Ca2Fe2Si5O14(OH) (P-1) by r2SCAN+U => Fe 3d electron count per atom (filled states) 5.9, Fe 3d-band center vs. VBM (occupied states) -5.32 eV, H 1s electron count per atom (filled states) 0.3, H 1s-band center vs. VBM (occupied states) -8.94 eV, Si 3p electron count per atom (filled states) 0.9, Si 3p-band center vs. VBM (occupied states) -6.62 eV